Formula & Symmetry & Theory & Result \\
\hline
C$_7$H$_{13}$N$_5$ & P$\bar{1}$ & r²SCAN+rVV10 & electrons per atom (filled shells, C 2p) 2.9; band centre from the valence band top (filled shells, C 2p) -4.30 eV; electrons per atom (filled shells, H 1s) 0.7; band centre from the valence band top (filled shells, H 1s) -4.60 eV; electrons per atom (filled shells, N 2p) 3.3; band centre from the valence band top (filled shells, N 2p) -3.39 eV \\
KLi3Cu4F12 & C2/m & r²SCAN+U & electrons per atom (filled shells, K 3p) 6.0; band centre from the valence band top (filled shells, K 3p) -10.40 eV; electrons per atom (filled shells, Cu 3d) 9.1; band centre from the valence band top (filled shells, Cu 3d) -2.74 eV; electrons per atom (filled shells, F 2p) 5.8; band centre from the valence band top (filled shells, F 2p) -2.84 eV \\
YbAg$_3$P$_2$S$_8$ & C2/c & r²SCAN & electrons per atom (filled shells, Ag 4d) 9.8; band centre from the Fermi level (filled shells, Ag 4d) -3.19 eV; electrons per atom (filled shells, Yb 5d) 1.8; electrons per atom (filled shells, Yb 4f) 13.4; band centre from the Fermi level (filled shells, Yb 4f) -1.33 eV; electrons per atom (filled shells, P 3p) 2.8 \\
La$_2$NiAu$_3$Sn$_4$ & P$\bar{4}$m2 & r²SCAN & electrons per atom (filled shells, Au 5d) 9.6; band centre from the Fermi level (filled shells, Au 5d) -5.37 eV; electrons per atom (filled shells, Sn 5s) 1.5; band centre from the Fermi level (filled shells, Sn 5s) -7.68 eV; electrons per atom (filled shells, Sn 5p) 2.9; band centre from the Fermi level (filled shells, Sn 5p) -3.26 eV \\
Y$_2$Ni$_3$P & Fmmm & r²SCAN & electrons per atom (filled shells, Y 4d) 2.1; band centre from the Fermi level (filled shells, Y 4d) -2.60 eV; electrons per atom (filled shells, Ni 3d) 8.9; band centre from the Fermi level (filled shells, Ni 3d) -1.98 eV; electrons per atom (filled shells, P 3p) 3.9; band centre from the Fermi level (filled shells, P 3p) -4.19 eV \\
RbMnCr$_2$O$_8$ & P$\bar{1}$ & r²SCAN+U & electrons per atom (filled shells, O 2p) 4.7; band centre from the valence band top (filled shells, O 2p) -2.95 eV \\
LaYAlSi & Amm2 & r²SCAN & electrons per atom (filled shells, La 5d) 2.3; band centre from the Fermi level (filled shells, La 5d) -1.66 eV; electrons per atom (filled shells, La 4f) 0.1; band centre from the Fermi level (filled shells, La 4f) -1.40 eV; electrons per atom (filled shells, Y 4d) 1.9; band centre from the Fermi level (filled shells, Y 4d) -1.75 eV \\
MnCo2Al4 & R-3m & r²SCAN & electrons per atom (filled shells, Mn 3d) 5.8; band centre from the Fermi level (filled shells, Mn 3d) -2.84 eV; electrons per atom (filled shells, Co 3d) 8.1; band centre from the Fermi level (filled shells, Co 3d) -1.63 eV; electrons per atom (filled shells, Al 3p) 2.3; band centre from the Fermi level (filled shells, Al 3p) -3.71 eV \\
Ca$_2$NbIr$_3$ & P6$_3$/mmc & r²SCAN & electrons per atom (filled shells, Nb 4d) 4.3; band centre from the Fermi level (filled shells, Nb 4d) -2.72 eV; electrons per atom (filled shells, Ir 5d) 8.2; band centre from the Fermi level (filled shells, Ir 5d) -2.69 eV \\
Mg$_2$RuIn & Immm & r²SCAN & electrons per atom (filled shells, Ru 4d) 7.9; band centre from the Fermi level (filled shells, Ru 4d) -1.75 eV; electrons per atom (filled shells, In 5s) 1.3; band centre from the Fermi level (filled shells, In 5s) -6.21 eV; electrons per atom (filled shells, In 5p) 2.7; band centre from the Fermi level (filled shells, In 5p) -3.20 eV \\
CuTeSeCl & P2$_1$/c & r²SCAN+rVV10 & electrons per atom (filled shells, Cu 3d) 9.8; band centre from the valence band top (filled shells, Cu 3d) -1.46 eV; electrons per atom (filled shells, Te 5s) 1.9; band centre from the valence band top (filled shells, Te 5s) -11.35 eV; electrons per atom (filled shells, Te 5p) 3.8; band centre from the valence band top (filled shells, Te 5p) -3.39 eV \\
WCoRu$_2$ & P4/mmm & r²SCAN & electrons per atom (filled shells, W 5d) 4.8; band centre from the Fermi level (filled shells, W 5d) -3.49 eV; electrons per atom (filled shells, Co 3d) 7.8; band centre from the Fermi level (filled shells, Co 3d) -2.15 eV; electrons per atom (filled shells, Ru 4d) 7.2; band centre from the Fermi level (filled shells, Ru 4d) -3.14 eV \\
CrZn$_5$ & Cmmm & r²SCAN & electrons per atom (filled shells, Cr 3d) 5.4; band centre from the Fermi level (filled shells, Cr 3d) -2.04 eV; electrons per atom (filled shells, Zn 3d) 10; band centre from the Fermi level (filled shells, Zn 3d) -7.81 eV \\
NaBi(SeO4)2 & C2/m & r²SCAN & electrons per atom (filled shells, O 2p) 4.9; band centre from the valence band top (filled shells, O 2p) -2.51 eV \\
PdCu$_3$Ga$_3$ & P6$_3$/m & r²SCAN & electrons per atom (filled shells, Pd 4d) 9.3; band centre from the Fermi level (filled shells, Pd 4d) -3.85 eV; electrons per atom (filled shells, Cu 3d) 9.7; band centre from the Fermi level (filled shells, Cu 3d) -3.38 eV; electrons per atom (filled shells, Ga 4s) 1.1; band centre from the Fermi level (filled shells, Ga 4s) -7.00 eV \\
Cs2NaUBr6 & Fm-3m & r²SCAN+U & electrons per atom (filled shells, Cs 5p) 6.0; band centre from the valence band top (filled shells, Cs 5p) -9.16 eV; electrons per atom (filled shells, U 6d) 1.8; electrons per atom (filled shells, U 5f) 3.2; band centre from the valence band top (filled shells, U 5f) -0.13 eV; electrons per atom (filled shells, Br 4p) 5.5 \\
ZnTiO3 & Cmc21 & r²SCAN & electrons per atom (filled shells, Zn 3d) 9.9; band centre from the valence band top (filled shells, Zn 3d) -4.56 eV; electrons per atom (filled shells, Ti 3d) 1.9; band centre from the valence band top (filled shells, Ti 3d) -3.36 eV; electrons per atom (filled shells, O 2p) 5.1; band centre from the valence band top (filled shells, O 2p) -2.70 eV \\
BaPt$_2$In & R$\bar{3}$m & r²SCAN & electrons per atom (filled shells, Ba 5p) 6.0; band centre from the Fermi level (filled shells, Ba 5p) -13.57 eV; electrons per atom (filled shells, Pt 5d) 9.2; band centre from the Fermi level (filled shells, Pt 5d) -2.81 eV; electrons per atom (filled shells, In 5s) 1.3; band centre from the Fermi level (filled shells, In 5s) -6.17 eV \\
Sr2AgGeSi2 & Fmmm & r²SCAN & electrons per atom (filled shells, Ag 4d) 9.8; band centre from the Fermi level (filled shells, Ag 4d) -5.60 eV; electrons per atom (filled shells, Ge 4s) 1.5; band centre from the Fermi level (filled shells, Ge 4s) -8.98 eV; electrons per atom (filled shells, Ge 4p) 3.5; band centre from the Fermi level (filled shells, Ge 4p) -2.82 eV \\
YFe$_5$Al$_7$ & Imm2 & r²SCAN & electrons per atom (filled shells, Y 4d) 2.4; band centre from the Fermi level (filled shells, Y 4d) -2.44 eV; electrons per atom (filled shells, Fe 3d) 6.8; band centre from the Fermi level (filled shells, Fe 3d) -2.42 eV; electrons per atom (filled shells, Al 3p) 2.3; band centre from the Fermi level (filled shells, Al 3p) -3.63 eV \\
PuB$_2$O$_6$ & C2 & r²SCAN+rVV10 & electrons per atom (filled shells, O 2p) 4.6; band centre from the valence band top (filled shells, O 2p) -3.08 eV \\
Cs$_2$MnTiSe$_4$ & Fddd & r²SCAN+rVV10 & electrons per atom (filled shells, Se 4p) 4.9; band centre from the valence band top (filled shells, Se 4p) -2.14 eV \\
C14H24Cl12MnN8Nb6 & Fm-3m & r²SCAN+rVV10 & electrons per atom (filled shells, Mn 3d) 5.2; band centre from the valence band top (filled shells, Mn 3d) -1.72 eV; electrons per atom (filled shells, Nb 4d) 3.7; band centre from the valence band top (filled shells, Nb 4d) -3.26 eV; electrons per atom (filled shells, C 2p) 2.8; band centre from the valence band top (filled shells, C 2p) -5.99 eV \\
Pd$_3$Pt$_3$Ge$_2$ & Pmmm & r²SCAN & electrons per atom (filled shells, Pd 4d) 9.3; band centre from the Fermi level (filled shells, Pd 4d) -3.18 eV; electrons per atom (filled shells, Pt 5d) 9.0; band centre from the Fermi level (filled shells, Pt 5d) -3.46 eV; electrons per atom (filled shells, Ge 4s) 1.5; band centre from the Fermi level (filled shells, Ge 4s) -8.95 eV \\
ScHfZnGa & F-43m & r²SCAN & electrons per atom (filled shells, Sc 3d) 2.0; band centre from the Fermi level (filled shells, Sc 3d) -1.84 eV; electrons per atom (filled shells, Hf 5d) 3.4; band centre from the Fermi level (filled shells, Hf 5d) -2.15 eV; electrons per atom (filled shells, Zn 3d) 9.9; band centre from the Fermi level (filled shells, Zn 3d) -7.60 eV \\
Ti$_3$VPd & Ima2 & r²SCAN & electrons per atom (filled shells, Ti 3d) 2.9; band centre from the Fermi level (filled shells, Ti 3d) -1.19 eV; electrons per atom (filled shells, V 3d) 4.0; band centre from the Fermi level (filled shells, V 3d) -1.28 eV; electrons per atom (filled shells, Pd 4d) 9.1; band centre from the Fermi level (filled shells, Pd 4d) -4.28 eV \\
Bi$_3$IrO$_7$ & Cmcm & r²SCAN & electrons per atom (filled shells, O 2p) 4.9; band centre from the Fermi level (filled shells, O 2p) -4.03 eV \\
Sr$_3$Pt$_7$Al$_2$ & R$\bar{3}$m & r²SCAN & electrons per atom (filled shells, Pt 5d) 9.2; band centre from the Fermi level (filled shells, Pt 5d) -3.34 eV; electrons per atom (filled shells, Al 3p) 2.2; band centre from the Fermi level (filled shells, Al 3p) -4.24 eV \\
RbTl2NpCl8 & P2/m & r²SCAN+rVV10 & electrons per atom (filled shells, Np 5f) 3.8; band centre from the Fermi level (filled shells, Np 5f) -1.04 eV; electrons per atom (filled shells, Cl 3p) 5.3; band centre from the Fermi level (filled shells, Cl 3p) -2.31 eV \\
C8H24InPSi2 & P-1 & r²SCAN+rVV10 & electrons per atom (filled shells, In 5s) 1.0; band centre from the valence band top (filled shells, In 5s) -4.41 eV; electrons per atom (filled shells, In 5p) 1.5; electrons per atom (filled shells, Si 3p) 2.0; electrons per atom (filled shells, C 2p) 3.7; band centre from the valence band top (filled shells, C 2p) -4.05 eV \\
RuSe$_2$ & C2/m & r²SCAN+rVV10 & electrons per atom (filled shells, Ru 4d) 7.0; band centre from the Fermi level (filled shells, Ru 4d) -3.25 eV; electrons per atom (filled shells, Se 4p) 4.2; band centre from the Fermi level (filled shells, Se 4p) -4.05 eV \\
Ca$_2$ZnBiAs & P2$_1$/m & r²SCAN+rVV10 & electrons per atom (filled shells, Zn 3d) 10; band centre from the valence band top (filled shells, Zn 3d) -7.73 eV; electrons per atom (filled shells, Bi 6s) 1.9; band centre from the valence band top (filled shells, Bi 6s) -11.11 eV; electrons per atom (filled shells, Bi 6p) 4.7; band centre from the valence band top (filled shells, Bi 6p) -2.32 eV \\